Simulation summary

Crystal; Space group; System; Method; Remark; Result; experiment
Li2BaNb2O7; C2/m; -; r²SCAN; -; energy separation between the two highest valence bands 0.00 eV; -
FeRhF6; R-3; -; HSE; -; max abs(m) in Fe atomic spheres 4.12 μ_B; -
La2InSi; Amm2; -; r²SCAN; -; "ΔE_hull 29 meV atom⁻¹; cohesive energy of the solid 4.44 eV atom⁻¹; density 5.97 g/cc"; -
CaWF6; R-3; -; r²SCAN+U and HSE06; -; "wavenumber of the most intense infrared band 499 cm^-1; IR intensity of the most intense mode 1154 km/mol; total infrared absorption intensity 2448 km/mol; frequency of the highest polar LO mode 632 cm^-1"; -
Cu4SnSb; R-3m; -; GGA-PBEsol; -; bulk elastic modulus 103 GPa; -
CsErCdTe3; Cmcm; F replacing Te (F_Te), site 8f at 0 0.38 0.54, in the growth that favours it most; r²SCAN+rVV10 with HSE06 band edges; further charges may be stable; defect formation energy at mid-gap 1.88 eV; -
Hf3FeIr2; P4/mmm; on the lattice of Hf3FeCo2; MS0; -; calculated energy band gap 0.00 eV; -
amorphous SiO2/HfO2 with a mixed-oxide dipole layer (75% Ba, 25% Lu); -; -; r²SCAN; a learned potential made the glass; "V_t shift -1.09 V; Δt (thickness added to the stack) 2.91 Å; (E − E_crystalline oxide) per cation -1.17 eV"; -
CaCO3; R3m; -; r²SCAN; -; bulk elastic modulus 67 GPa; CaCO3 (calcite, R-3c): bulk modulus 70 GPa (from single-crystal elastic constants)
In2SeS2; P-3m1; hole carriers; HSE06 with spin–orbit coupling; -; "thermoelectric power at 600 K and a carrier density of 1e+18 cm⁻³ 779 μV/K; thermoelectric power at 600 K and a carrier density of 1e+19 cm⁻³ 582 μV/K; thermoelectric power at 600 K and a carrier density of 1e+20 cm⁻³ 384 μV/K; thermoelectric power at 600 K and a carrier density of 1e+21 cm⁻³ 195 μV/K"; -
Hf2Ti6C5; Cm; neutral Hf vacancy (V_Hf) (3-fold site), 26-atom cell; SG4; -; density of electronic states g(E) within roughly 0.4 eV on either side of the Fermi level 0.613 states/eV per atom; -
Rb2ZnAsH; P21/m; -; r²SCAN with spin–orbit coupling; -; "spin splitting ΔE_VB 0.00 meV; valence-band spin-splitting coefficient α 0.00 eV Å; conduction-band spin splitting Δ_c 0.00 meV; conduction-band spin-splitting constant α 0.00 eV Å"; -
perovskite BaZrS3; Pnma; S vacancy (V_S), site 4c at 0.5 0.25 0.56; HSE; further charges may be stable; "transition level ε(+2/+1) measured from the VBM 1.81 eV; transition level ε(+2/+1) measured down from the CBM 0.00 eV; transition level ε(+1/0) measured from the VBM 1.81 eV; transition level ε(+1/0) measured down from the CBM 0.00 eV"; -
Ni8In2As; P4/mmm; -; r²SCAN; -; "abs(C_Q) for As 26.3 MHz; highest pure quadrupole resonance frequency of arsenic 13.2 MHz"; -
fcc Au; -; -; r²SCAN; -; "ε_2 at 0.5 eV excluding the intraband (Drude) term 0.00; ε_2 at 0.75 eV excluding the intraband (Drude) term 0.00; ε_2 at 1 eV excluding the intraband (Drude) term 0.00; ε_2 at 1.25 eV excluding the intraband (Drude) term 0.00; ε_2 at 1.5 eV excluding the intraband (Drude) term 0.00"; -
Au4Te2SeS; Cm; -; GGA-PBEsol; -; ΔH_f 0.07 eV atom⁻¹; -
CsRb3Ag2Bi2; Pm; -; r²SCAN+rVV10; -; "bismuth 6s occupation number per atom 1.8; Bi 6s-band center vs. VBM (occupied states) -9.66 eV; bismuth 6p occupation number per atom 4.5; Bi 6p-band center vs. VBM (occupied states) -0.77 eV"; -
TiVF6; I4/mmm; on the lattice of ZrVF6; r²SCAN; -; maximum local spin moment 2.557 μ_B; -
Ca4Co; Pm-3m; -; r²SCAN; -; "density 2.151 g/cc; nearest-neighbor distance averaged over all atoms 2.995 Å; a 5.532 Å; Co-site bond length averaged over the 6 nearest neighbours 2.766 Å"; -
Sr16Ge15MoO48; Fm-3m; -; r²SCANh; -; "density 6.33 g/cc; formation energy with respect to competing phases 85 meV atom⁻¹"; -
In2SnGeTe4; P2/m; -; r²SCAN+rVV10; -; C46 10.3 GPa; -
P63/mmc TaS2(0001) on Fm-3m CeO2(111); -; -; r²SCAN+rVV10; this method failed a lab check: work of separation; work of separation per unit area 0.37 J m⁻²; -
Au3InGe; P21/m; -; r²SCAN; -; "Bader volume averaged over Au sites 21.8 Å^3; Bader volume averaged over In sites 19.4 Å^3; Bader volume averaged over Ge sites 16.9 Å^3"; -
Na5PaS5; C2/m; at 600 K; r²SCAN; -; "frequency at 50% cumulative lattice thermal conductivity for 100 nm grains 53 cm^-1; frequency at 90% cumulative lattice thermal conductivity for 100 nm grains 166 cm^-1"; -